DFT results

tetragonal BaBeO₂ [I4/mcm, No. 140]
functional: r²SCAN+rVV10
unit cell volume: 247.2 Å³
number of formula units Z: 4

magnetite (Fe3O4) [Fd-3m]
functional: HSE
unit cell volume: 604.6 Å³
number of atoms in the cell: 56

Hf2Se5 [C2/m]
functional: r²SCAN+rVV10
unit cell volume: 715.4 Å³
number of atoms in the cell: 28

monoclinic SrCa₂Ni₃Ir₃ [P2, No. 3]
functional: r²SCAN
unit cell volume: 605.9 Å³
number of atoms in the cell: 36

monoclinic SrCa₅Te₆ [C2/m, No. 12]
functional: HSE
unit cell volume: 800.3 Å³
number of formula units Z: 2

BeZnTe2 [P-4m2]
functional: GGA-PBEsol
unit cell volume (4 atoms): 99.35 Å³
volume per atom: 24.84 Å³

NbP2 [C2/m]
functional: WC
unit cell volume (12 atoms): 189.9 Å³

orthorhombic Bi₂O₂(TeO₃) [Cmc2₁, No. 36]
functional: HSE
unit cell volume (32 atoms): 535.7 Å³